First-principles data

We ran SevenNet-0 (machine-learned potential) on Mo2Si6W (space group No. 69) and found that its volume of the unit cell (Z = 4) is 491.6 Å³ and its volume per atom is 13.66 Å³.
We ran r2SCAN on CFTh (space group No. 12) and found that its unit cell volume is 187.9 Å³ and its number of atoms in the cell is 12.
We ran r2SCAN on Ti4SiN2 (space group Cmcm) and found that its unit-cell volume (Z = 4) is 338.2 Å³.
When W3MoO12 (space group I4mm) is calculated with PET-OMat-S (machine-learned potential), the cell volume V is 458.2 Å³ and the number of formula units Z is 2.